Calculated properties

the (112̄0) rhombohedral zinc silicon nitride surface (R3̄m) (4.2 Å thick film) was studied in PET-OMat-S (machine-learned potential), where its surface energy equals 2.16 J/m2. The (001) surface of Pd2B2O (I4/mmm) was studied in PBE, where its surface energy equals 1.12 J/m2. the (101̄0) NiAs-type nickel bismuthide surface (14.2 Å thick film) was studied in LDA (remark: doubtful: it includes the strain energy of another functional's geometry), where its surface energy equals 0.95 J/m2. the (114) tetragonal ThPd₂Si₂ surface (I4/mmm) was studied in PBEsol, where its surface energy equals 1.73 J/m2. the (101̄2) trigonal CaYCuCl₆ surface (P312) was studied in r2SCAN+rVV10 (remark: perhaps lowered by a distortion), where its surface energy equals 0.21 J/m2. the (001) tetragonal Sc₂PoO₂ surface (I4/mmm) was studied in r2SCAN+rVV10, where its surface energy equals 0.61 J/m2. Within r2SCAN, the (10-10) surface of CaLa4Ti4O15 (P-3c1) is found to have a surface energy of 1.21 J/m2. Within MACE-MPA-0 (machine-learned potential), the (100) tetragonal CuBiOTe surface (P4/nmm) (8.1 Å thick film) is found to have a surface energy of 0.26 J/m2.